First-principles data

CaYCuTeSe<sub>2</sub> (space group Cmcm, No. 63)
functional: r2SCAN+rVV10
electric field gradient V<sub>zz</sub> at Ca: -1.51 ×10²¹ V/m²
η<sub>Q</sub>(Ca): 0.06
unsigned quadrupole coupling constant (QCC) of Ca: 1.49 MHz
maximum calcium nuclear quadrupole resonance (NQR) frequency: 0.320 MHz
electric field gradient V<sub>zz</sub> at Y: 2.40 ×10²¹ V/m²
η<sub>Q</sub>(Y): 0.28

barium lanthanum copper oxide BaLaCu<sub>2</sub>O<sub>5</sub> (space group P4/mmm, No. 123)
functional: DFT (r2SCAN)
electric field gradient V<sub>zz</sub> at Ba: 7.95 ×10²¹ V/m²
η<sub>Q</sub>(Ba): 0.00
unsigned quadrupole coupling constant (QCC) of Ba: 45.4 MHz
maximum barium nuclear quadrupole resonance (NQR) frequency: 22.7 MHz
electric field gradient V<sub>zz</sub> at La: -11.8 ×10²¹ V/m²
η<sub>Q</sub>(La): 0.00

Rh<sub>4</sub>SiAs<sub>3</sub> (space group Pm, No. 6)
functional: DFT (r2SCAN)
electric field gradient V<sub>zz</sub> at Si: 3.78 ×10²¹ V/m²
η<sub>Q</sub>(Si): 0.78

yttrium molybdenum oxide Y<sub>2</sub>MoO<sub>6</sub> (space group I4<sub>1</sub>/acd, No. 142)
functional: DFT (r2SCAN)
electric field gradient V<sub>zz</sub> at Y: 5.26 ×10²¹ V/m²
η<sub>Q</sub>(Y): 0.53
electric field gradient V<sub>zz</sub> at Mo: -12.3 ×10²¹ V/m²
η<sub>Q</sub>(Mo): 0.00
unsigned quadrupole coupling constant (QCC) of Mo: 6.56 MHz
maximum molybdenum nuclear quadrupole resonance (NQR) frequency: 1.97 MHz

SrLaNi4Si2 (space group P-6m2)
functional: DFT (r2SCAN)
electric field gradient V<sub>zz</sub> at Sr: -9.86 ×10²¹ V/m²
η<sub>Q</sub>(Sr): 0.00
unsigned quadrupole coupling constant (QCC) of Sr: 72.7 MHz
maximum strontium nuclear quadrupole resonance (NQR) frequency: 12.1 MHz
electric field gradient V<sub>zz</sub> at La: -18.4 ×10²¹ V/m²
η<sub>Q</sub>(La): 0.00

BaCo<sub>2</sub>GeP (space group I4mm, No. 107)
functional: DFT (r2SCAN)
electric field gradient V<sub>zz</sub> at Ba: -11.9 ×10²¹ V/m²
η<sub>Q</sub>(Ba): 0.00
unsigned quadrupole coupling constant (QCC) of Ba: 68.1 MHz
maximum barium nuclear quadrupole resonance (NQR) frequency: 34.1 MHz
electric field gradient V<sub>zz</sub> at Co: -1.49 ×10²¹ V/m²
η<sub>Q</sub>(Co): 0.50

In-Sn compound In<sub>5</sub>Sn (space group C2/m, No. 12)
functional: DFT (r2SCAN)
electric field gradient V<sub>zz</sub> at Sn: -7.89 ×10²¹ V/m²
η<sub>Q</sub>(Sn): 0.43

triclinic TiRhF6 (space group P-1)
functional: r2SCAN+U
electric field gradient V<sub>zz</sub> at Rh: -16.7 ×10²¹ V/m²
η<sub>Q</sub>(Rh): 0.03
electric field gradient V<sub>zz</sub> at Ti: -5.10 ×10²¹ V/m²
η<sub>Q</sub>(Ti): 0.09
unsigned quadrupole coupling constant (QCC) of Ti: 30.5 MHz
maximum titanium nuclear quadrupole resonance (NQR) frequency: 6.53 MHz

Pa(SO<sub>4</sub>)<sub>2</sub>Cl (space group P-3m1, No. 164)
functional: DFT (r2SCAN)
electric field gradient V<sub>zz</sub> at Cl: 15.1 ×10²¹ V/m²
η<sub>Q</sub>(Cl): 0.00
unsigned quadrupole coupling constant (QCC) of Cl: 29.8 MHz
maximum chlorine nuclear quadrupole resonance (NQR) frequency: 14.9 MHz

LaGaAl3 (space group I4mm)
functional: DFT (r2SCAN)
electric field gradient V<sub>zz</sub> at La: 4.24 ×10²¹ V/m²
η<sub>Q</sub>(La): 0.00
unsigned quadrupole coupling constant (QCC) of La: 21.1 MHz
maximum lanthanum nuclear quadrupole resonance (NQR) frequency: 4.52 MHz
electric field gradient V<sub>zz</sub> at Ga: 1.41 ×10²¹ V/m²
η<sub>Q</sub>(Ga): 0.00

zinc indium gallium bromide ZnInGaBr<sub>4</sub> (space group P2<sub>1</sub>/m, No. 11)
functional: r2SCAN+rVV10
electric field gradient V<sub>zz</sub> at Zn: -0.59 ×10²¹ V/m²
η<sub>Q</sub>(Zn): 0.77
unsigned quadrupole coupling constant (QCC) of Zn: 1.74 MHz
maximum zinc nuclear quadrupole resonance (NQR) frequency: 0.478 MHz
electric field gradient V<sub>zz</sub> at In: -2.09 ×10²¹ V/m²
η<sub>Q</sub>(In): 0.03

Ba-Sr-Mg compound Ba<sub>2</sub>Sr<sub>3</sub>Mg<sub>4</sub> (space group P-3m1, No. 164)
functional: DFT (r2SCAN)
electric field gradient V<sub>zz</sub> at Ba: 1.48 ×10²¹ V/m²
η<sub>Q</sub>(Ba): 0.00
unsigned quadrupole coupling constant (QCC) of Ba: 8.47 MHz
maximum barium nuclear quadrupole resonance (NQR) frequency: 4.24 MHz

CaMg2AgIn4 (space group R-3m)
functional: DFT (r2SCAN)
electric field gradient V<sub>zz</sub> at Ca: -0.41 ×10²¹ V/m²
η<sub>Q</sub>(Ca): 0.00
unsigned quadrupole coupling constant (QCC) of Ca: 0.402 MHz
maximum calcium nuclear quadrupole resonance (NQR) frequency: 0.086 MHz
electric field gradient V<sub>zz</sub> at Mg: 0.95 ×10²¹ V/m²
η<sub>Q</sub>(Mg): 0.00

thallium yttrium telluride Tl<sub>9</sub>YTe<sub>6</sub> (space group I4/m, No. 87)
functional: r2SCAN+rVV10
electric field gradient V<sub>zz</sub> at Y: -3.14 ×10²¹ V/m²
η<sub>Q</sub>(Y): 0.00

CaCoRuSi2 (space group I-4m2)
functional: DFT (r2SCAN)
electric field gradient V<sub>zz</sub> at Si: 2.69 ×10²¹ V/m²
η<sub>Q</sub>(Si): 0.82

Sr2SnBiP (space group P21/m)
functional: r2SCAN+rVV10
electric field gradient V<sub>zz</sub> at Sn: -12.8 ×10²¹ V/m²
η<sub>Q</sub>(Sn): 0.15
electric field gradient V<sub>zz</sub> at Bi: -76.0 ×10²¹ V/m²
η<sub>Q</sub>(Bi): 0.14
unsigned quadrupole coupling constant (QCC) of Bi: 775 MHz
maximum bismuth nuclear quadrupole resonance (NQR) frequency: 129 MHz

LaFe<sub>2</sub>AsN (space group Cmcm, No. 63)
functional: DFT (r2SCAN)
electric field gradient V<sub>zz</sub> at La: 8.01 ×10²¹ V/m²
η<sub>Q</sub>(La): 0.01
unsigned quadrupole coupling constant (QCC) of La: 39.9 MHz
maximum lanthanum nuclear quadrupole resonance (NQR) frequency: 8.55 MHz
electric field gradient V<sub>zz</sub> at Fe: 1.49 ×10²¹ V/m²
η<sub>Q</sub>(Fe): 0.86

Ta-Nb-Sn compound TaNb<sub>2</sub>Sn (space group P4<sub>2</sub>/mmc, No. 131)
functional: DFT (r2SCAN)
electric field gradient V<sub>zz</sub> at Ta: -5.79 ×10²¹ V/m²
η<sub>Q</sub>(Ta): 0.00
unsigned quadrupole coupling constant (QCC) of Ta: 444 MHz
maximum tantalum nuclear quadrupole resonance (NQR) frequency: 95.2 MHz
electric field gradient V<sub>zz</sub> at Nb: 7.34 ×10²¹ V/m²
η<sub>Q</sub>(Nb): 0.48

KSb<sub>4</sub>O<sub>6</sub>I (space group P6/mmm, No. 191)
functional: DFT (r2SCAN)
electric field gradient V<sub>zz</sub> at I: 2.88 ×10²¹ V/m²
η<sub>Q</sub>(I): 0.00
unsigned quadrupole coupling constant (QCC) of I: 47.8 MHz
maximum iodine nuclear quadrupole resonance (NQR) frequency: 14.3 MHz

NiIrSe6 (space group P-1)
functional: DFT (r2SCAN)
electric field gradient V<sub>zz</sub> at Ni: -13.2 ×10²¹ V/m²
η<sub>Q</sub>(Ni): 0.11
unsigned quadrupole coupling constant (QCC) of Ni: 51.9 MHz
maximum nickel nuclear quadrupole resonance (NQR) frequency: 26.0 MHz

NaUF<sub>5</sub>·H<sub>2</sub>O (space group P2<sub>1</sub>/c, No. 14)
functional: r2SCAN+U
electric field gradient V<sub>zz</sub> at Na: -0.77 ×10²¹ V/m²
η<sub>Q</sub>(Na): 0.46
unsigned quadrupole coupling constant (QCC) of Na: 1.95 MHz
maximum sodium nuclear quadrupole resonance (NQR) frequency: 1.01 MHz
electric field gradient V<sub>zz</sub> at O: -14.6 ×10²¹ V/m²
η<sub>Q</sub>(O): 0.80

magnesium iron rhodium carbide MgFeRh<sub>2</sub>C (space group P4/mmm, No. 123)
functional: DFT (r2SCAN)
electric field gradient V<sub>zz</sub> at Rh: 2.66 ×10²¹ V/m²
η<sub>Q</sub>(Rh): 0.67
electric field gradient V<sub>zz</sub> at C: -0.70 ×10²¹ V/m²
η<sub>Q</sub>(C): 0.00

Y-Mg-Pt-Au compound Y<sub>3</sub>Mg<sub>3</sub>PtAu<sub>2</sub> (space group P-62m, No. 189)
functional: DFT (r2SCAN)
electric field gradient V<sub>zz</sub> at Y: -1.86 ×10²¹ V/m²
electric field gradient V<sub>zz</sub> at Mg: 0.83 ×10²¹ V/m²
η<sub>Q</sub>(Mg): 0.15
unsigned quadrupole coupling constant (QCC) of Mg: 4.00 MHz
maximum magnesium nuclear quadrupole resonance (NQR) frequency: 1.19 MHz

lithium bismuth copper oxide Li<sub>4</sub>BiCuO<sub>6</sub> (space group C2, No. 5)
functional: DFT (r2SCAN)
electric field gradient V<sub>zz</sub> at Bi: 7.22 ×10²¹ V/m²
η<sub>Q</sub>(Bi): 0.69
unsigned quadrupole coupling constant (QCC) of Bi: 73.6 MHz
maximum bismuth nuclear quadrupole resonance (NQR) frequency: 11.8 MHz
electric field gradient V<sub>zz</sub> at Cu: -0.104 ×10²¹ V/m²
η<sub>Q</sub>(Cu): 0.00

Zr4C2O (space group C2/m)
functional: DFT (r2SCAN)
electric field gradient V<sub>zz</sub> at C: 0.14 ×10²¹ V/m²
η<sub>Q</sub>(C): 0.56
electric field gradient V<sub>zz</sub> at O: -2.07 ×10²¹ V/m²
η<sub>Q</sub>(O): 0.77
unsigned quadrupole coupling constant (QCC) of O: 1.28 MHz
maximum oxygen nuclear quadrupole resonance (NQR) frequency: 0.353 MHz

Ba-Ca-Mg-Ag compound BaCa<sub>2</sub>MgAg<sub>4</sub> (space group R-3m, No. 166)
functional: DFT (r2SCAN)
electric field gradient V<sub>zz</sub> at Ba: -4.12 ×10²¹ V/m²
η<sub>Q</sub>(Ba): 0.00
unsigned quadrupole coupling constant (QCC) of Ba: 23.5 MHz
maximum barium nuclear quadrupole resonance (NQR) frequency: 11.8 MHz
electric field gradient V<sub>zz</sub> at Ca: 2.97 ×10²¹ V/m²
η<sub>Q</sub>(Ca): 0.00

Rh-Pd-Pt-Sn compound RhPdPtSn (space group Pmmm, No. 47)
functional: DFT (r2SCAN)
electric field gradient V<sub>zz</sub> at Rh: -5.40 ×10²¹ V/m²
electric field gradient V<sub>zz</sub> at Pd: -4.84 ×10²¹ V/m²
η<sub>Q</sub>(Pd): 0.15
unsigned quadrupole coupling constant (QCC) of Pd: 77.3 MHz
maximum palladium nuclear quadrupole resonance (NQR) frequency: 23.1 MHz

Ba4AgAuO (space group Cmcm)
functional: DFT (r2SCAN)
electric field gradient V<sub>zz</sub> at Ag: -4.41 ×10²¹ V/m²
η<sub>Q</sub>(Ag): 0.53
electric field gradient V<sub>zz</sub> at O: 2.43 ×10²¹ V/m²
η<sub>Q</sub>(O): 0.08
unsigned quadrupole coupling constant (QCC) of O: 1.50 MHz
maximum oxygen nuclear quadrupole resonance (NQR) frequency: 0.450 MHz

MgHf2ZrN4 (space group Imma)
functional: DFT (r2SCAN)
electric field gradient V<sub>zz</sub> at Mg: -0.10 ×10²¹ V/m²
η<sub>Q</sub>(Mg): 0.04
unsigned quadrupole coupling constant (QCC) of Mg: 0.501 MHz
maximum magnesium nuclear quadrupole resonance (NQR) frequency: 0.150 MHz
electric field gradient V<sub>zz</sub> at Zr: 0.65 ×10²¹ V/m²
η<sub>Q</sub>(Zr): 0.32

barium titanium niobium oxide Ba<sub>7</sub>Ti<sub>2</sub>Nb<sub>4</sub>O<sub>21</sub> (space group R-3m, No. 166)
functional: DFT (r2SCAN)
electric field gradient V<sub>zz</sub> at Ti: 2.87 ×10²¹ V/m²
η<sub>Q</sub>(Ti): 0.00
unsigned quadrupole coupling constant (QCC) of Ti: 17.1 MHz
maximum titanium nuclear quadrupole resonance (NQR) frequency: 3.67 MHz

AlPO<sub>4</sub>·2H<sub>2</sub>O (space group P2<sub>1</sub>/c, No. 14)
functional: DFT (r2SCAN)
electric field gradient V<sub>zz</sub> at Al: 0.25 ×10²¹ V/m²
η<sub>Q</sub>(Al): 0.84
unsigned quadrupole coupling constant (QCC) of Al: 0.902 MHz
maximum aluminum nuclear quadrupole resonance (NQR) frequency: 0.245 MHz
electric field gradient V<sub>zz</sub> at P: 0.50 ×10²¹ V/m²
η<sub>Q</sub>(P): 0.51

Pb(OH)Cl (space group Pnma)
functional: DFT (r2SCAN)
electric field gradient V<sub>zz</sub> at H: 4.34 ×10²¹ V/m²
η<sub>Q</sub>(H): 0.01
unsigned quadrupole coupling constant (QCC) of H: 0.300 MHz
maximum hydrogen nuclear quadrupole resonance (NQR) frequency: 0.225 MHz
electric field gradient V<sub>zz</sub> at Cl: 2.31 ×10²¹ V/m²
η<sub>Q</sub>(Cl): 0.45